Computed values

Ge1 Pd4 Si3 (Pm, monoclinic); r2SCAN; average distance from the Pd site to its 10 nearest neighbors 2.684 Å